Formula	Symmetry	Functional	Maximum longitudinal piezoelectric stress coefficient [C/m2]	Maximum longitudinal piezoelectric coefficient d33 [pC/N]	Maximum piezoelectric voltage constant g33 [mV m/N]	Maximum shear piezoelectric coefficient [pC/N]	Hydrostatic piezoelectric charge coefficient [pC/N]	Largest squared coupling factor of the longitudinal thickness mode [%]
Li2HgOF2	Cmc2_1, No. 36	r²SCAN	0.22	6.9	117.9	14.7	2.5	1.7